Calculated properties

Task: estimate the r2SCAN result for Be1 S4 Te1 Zn4 (space group R3m, #160).
Answer: unit cell volume (hexagonal axes, Z = 3) 606.7 Å³

Q: What does r2SCAN+rVV10 give for C5H4CdN2O5 (space group P2_1/c, #14)?
A: The unit cell volume (Z = 4) is 636.5 Å³.

Task: estimate the PET-MAD-S 1.6+D3(BJ) (machine-learned potential) result for Au1 C4 Cu1 Rb2 (space group P4/mmm, #123).
Answer: unit cell volume 199.1 Å³ and number of formula units Z 1

Q: What does r2SCAN give for Ni1 Zn3 (space group P6_3cm, #185)?
A: The unit cell volume is 321.1 Å³ and the number of atoms in the cell is 24.

Task: estimate the PBEsol result for Bi1 Cu1 Rb2 (space group Cmcm, #63).
Answer: unit cell volume (Z = 4) 587.2 Å³

Q: What does MACE-MPA-0 (machine-learned potential) give for Mo1 Pd4 (space group R-3m, #166)?
A: The unit cell volume (hexagonal axes) is 235.9 Å³ and the number of atoms in the cell is 15.

Q: What does r2SCAN give for Mg1 Mo3 S4 (space group P-1, #2)?
A: The unit cell volume (16 atoms) is 283.7 Å³.

Q: What does r2SCAN+rVV10 give for H6 Li1 Sr2 Tc1 (space group Fm-3m, #225)?
A: The unit cell volume (40 atoms) is 439.6 Å³.

Q: What does SevenNet-0 (machine-learned potential) give for Ni2 Pt1 Ti1 (space group Cmcm, #63)?
A: The unit cell volume is 206.8 Å³ and the number of atoms in the cell is 16.

Task: estimate the r2SCAN result for Ga9 Pt2 Sr3 (space group Immm, #71).
Answer: unit cell volume 569.8 Å³, number of formula units Z 2 and volume per atom 20.35 Å³

Task: estimate the r2SCAN result for Au1 Lu2 O6 Sc1 (space group P-1, #2).
Answer: unit cell volume 124.8 Å³ and number of atoms in the cell 10

Q: What does PBE+D3 give for Al2 In4 N3 Sb3 (space group P3m1, #156)?
A: The unit cell volume is 274.7 Å³ and the number of atoms in the cell is 12.

Q: What does PBEsol give for Al3 Ga2 In1 N6 (space group P1, #1)?
A: The unit cell volume (Z = 1) is 138.2 Å³.

Task: estimate the r2SCAN result for B2 Ta1 Ti1 (space group Pmc2_1, #26).
Answer: unit cell volume 87.12 Å³ and number of atoms in the cell 8

Q: What does r2SCAN give for O4 Ti1 V1 (space group I4_1md, #109)?
A: The unit cell volume (Z = 4) is 243.6 Å³ and the volume per atom is 10.15 Å³.

Q: What does r2SCAN give for C1 Nb1 Zr1 (space group P3m1, #156)?
A: The unit cell volume is 46.39 Å³ and the number of atoms in the cell is 3.